When CaLaPdZn2 in Imm2 (+1.2% biaxial strain in the (100) plane) is calculated with r²SCAN+SOC, the DOS within ~0.2 eV of EF is 0.660 states/eV per atom, the strain energy is 1.980 meV atom⁻¹ and the half-trace of the in-plane stress tensor (compression negative) is 1.133 GPa.
We ran HSE06 hybrid DFT on a neutral N vacancy (next to 6 Zr) in Zr4Ti3N7 in P-1 (28-atom cell) and found that its DOS within ~0.4 eV of EF is 0.324 states/eV per atom.
When K2MnBr5 (potassium manganese bromide) in I4mm is calculated with HSE06 hybrid DFT, the calculated minimum direct energy gap is 1.20 eV.
We ran r2SCAN meta-GGA on a neutral O vacancy in Ca2AlTiO5 in Ima2 and found that its change in net magnetic moment per vacancy is 0.06 μB.
We ran r2SCAN meta-GGA on Ba2Ag4Ga3Sn in P-4m2 and found that its ε′(633 nm) is -11 and its ε2 at 633 nm is 16.
When Na2LiAs (sodium lithium arsenide) in P6_3/mmc is calculated with r2SCAN meta-GGA, the CBM effective mass is 0.16 m_0.
When fluorine substituting for oxygen (F_O) in Ca2O20Si8Th in I422 (on the crystallographic 16k site with (x, y, z) = (0.11, 0.26, 0.92)) is calculated with r²SCAN with HSE06 band edges, the (1+/1-) level relative to the valence band maximum is 5.18 eV and the (1+/1-) level's depth below the conduction band minimum is 1.61 eV.
We ran r²SCAN+rVV10 on the (100) surface plane of Sr3P4 (strontium phosphide) in Fdd2 (top layer P, then P and 3 Sr) and found that its calculated surface bandgap Eg is 0.62 eV.
When the Sc-Hf-Al compound ScHf2Al3 in Imma is calculated with r2SCAN meta-GGA, the calculated VBM–CBM gap is 0.00 eV.
When B2Ir5Sc2Si in P4/mbm is calculated with r2SCAN meta-GGA, the abs. cross section per particle volume (small sphere in water, 400–700 nm) is 9.5 μm²/μm³ and the abs. cross section per particle volume (small sphere in water, 700–1350 nm) is 5.3 μm²/μm³.
When hole carriers in mercuric sulfate in Pmn2_1 is calculated with HSE06 with spin–orbit coupling, the maximum S²σ/τ at 300 K is 30 ×10¹⁰ W/(m K² s), the maximum S²σ/τ at 600 K is 61 ×10¹⁰ W/(m K² s) and the maximum S²σ/τ at 900 K is 80 ×10¹⁰ W/(m K² s).
When NbMnRuSn in F-43m is calculated with r2SCAN meta-GGA, the total magnetic moment per atom is 0.00 μB per atom.
When hole carriers in BiSbTe3 in P2_1/m is calculated with r²SCAN with spin–orbit coupling (remark: The undoped crystal's own electrons and holes change the coefficient by 10 μV/K or more up to 10¹⁸ per cm³ at 300 K, up to 10²⁰ at 600 K and up to 10²⁰ at 900 K, and the second set's often at heavier doping and lower temperature too. Those values, of which some even have their sign reversed, hang on the gap, and on giving electrons and holes the same relaxation time. r2SCAN usually makes a gap too narrow. HSE06 gives these bands a gap of 0.33 eV), the maximum S²σ/τ at 300 K is 21 ×10¹⁰ W/(m K² s), the maximum S²σ/τ at 600 K is 35 ×10¹⁰ W/(m K² s) and the maximum S²σ/τ at 900 K is 40 ×10¹⁰ W/(m K² s).
We ran r²SCAN+U on Ca5MnO6 (calcium manganese oxide) in C2/m and found that its calculated minimum direct energy gap is 3.46 eV.
When the junction between SrSn0.5Zr0.5O3 and potassium tantalate on a (001) SrSn0.5Zr0.5O3 substrate is calculated with a dielectric-dependent hybrid with spin–orbit coupling, the valence band offset ΔEv (positive if lower in KTaO3) is -0.666 eV, the calculated band gap of SrSn0.5Zr0.5O3 is 6.703 eV and the calculated band gap of KTaO3 is 3.592 eV.
We ran r2SCAN meta-GGA on Ba2SrSbO6 in R-3 and found that its total magnetic moment per atom is 0.10 μB per atom.
We ran r2SCAN meta-GGA on SrWMnP2 (strontium tungsten manganese phosphide) in I-4m2 and found that its average volume per atom is 19.2 Å^3/atom.
We ran r2SCAN meta-GGA on Lu2Mo4O15 (lutetium molybdenum oxide) in P2_1/c and found that its hole effective mass along the a axis is 6.9 m_0, its effective hole mass parallel to b is 24 m_0 and its out-of-plane hole effective mass (⊥ ab) is 49 m_0.
Measurements on ScB12 (Fm-3m) find a density of 2.836 g/cm³ (cubic, X-ray density). We ran r2SCAN meta-GGA on scandium dodecaboride in Fm-3m and found that its shear modulus is 202 GPa, its modulus of elasticity in tension is 466 GPa, its Poisson's ratio is 0.15, its density ρ is 2.86 g/cm3, its bulk modulus B is 224 GPa and its Ranganathan–Ostoja-Starzewski anisotropy index is 0.40.
When Br2CSe4 in Pna2_1 (at 1.5 GPa) is calculated with MACE-MPA-0+D3(BJ) (machine-learned potential) (remark: doubtful: it relaxed to a cell whose proportions differ from the given one's by over 8%; without LO-TO splitting), the ω_max(Γ) is 753 1/cm.
We ran r2SCAN meta-GGA on Sc11Ge10 in I4/mmm and found that its electronic density of states at the Fermi level N(EF) is 0.51 per eV per atom.
When Zr2RuRh in Fm-3m is calculated with PET-OMAD-S (machine-learned potential) (remark: without LO-TO splitting), the ω_max(Γ) is 212 1/cm.
When Rb2AsHCl6 in Cm is calculated with r²SCAN+rVV10 shifted to the HSE06 gap, the static index of refraction (electronic only) is 1.86, the ε_inf is 3.45, the n at 589 nm is 1.91, the long-wavelength Δn is 0.101, the optical anisotropy Δn (589 nm) is 0.111 and the Vd is 22.
When Cs3Eu4Cl12 (cesium europium chloride) in Im-3 is calculated with r²SCAN+rVV10, the Eu-5d N(EF) per eV per Eu atom is 0.009, the Eu-4f N(EF) per eV per Eu atom is 4.11 and the Cl-3p N(EF) per eV per Cl atom is 0.032.
When the Nb-Mo-Pd compound NbMoPd in P4/nmm ((001) in-plane biaxial strain of -1%) is calculated with r2SCAN meta-GGA (remark: without LO-TO splitting), the ω_max(Γ) is 272 1/cm.
We ran r2SCAN meta-GGA on ScZr2Ru4Ga in R-3m and found that its interband ε2 at 3 eV is 21 and its interband ε2 at 5 eV is 15.
When V3AsN in Cmcm is calculated with r2SCAN meta-GGA, the ρλ along the worst axis is 17.1 ×10⁻¹⁶ Ω m².
When ordered Sn0.125Ge0.625Si0.25 in Cmm2 ((001) in-plane biaxial strain of +4.5%) is calculated with r2SCAN meta-GGA, the DOS within ~0.2 eV of EF is 0.030 states/eV per atom, the strain energy is 36.30 meV atom⁻¹ and the half-trace of the in-plane stress tensor (compression negative) is 5.141 GPa.
When GaHf4N2P in P-6m2 is calculated with r2SCAN meta-GGA, the interband ε2 at 0.5 eV is 47, the interband ε2 at 0.75 eV is 42, the interband ε2 at 1 eV is 36, the interband ε2 at 1.25 eV is 30, the interband ε2 at 1.5 eV is 28 and the interband ε2 at 2 eV is 19.
We ran r²SCAN+rVV10 on Cs2P2Se6Sn in P2_1/c and found that its shortest P–Se distance is 2.15 Å, its shortest Sn–Se distance is 2.76 Å and its shortest Cs–Se distance is 3.61 Å.
We ran r2SCAN meta-GGA on Sr2CeRhO6 (strontium cerium rhodium oxide) in P2_1/c and found that its Rh local moment is 0.55 μB.
We ran r²SCAN+U on GeO4V in I4_1md (T = 600 K) and found that its 100 × F_cubic/F_harmonic at classical thermal displacements is 17, its four-phonon scattering as a percentage of all scattering of heat-carrying phonons is 8 and its coherences' conductivity κC as a percentage of total lattice thermal conductivity is 12.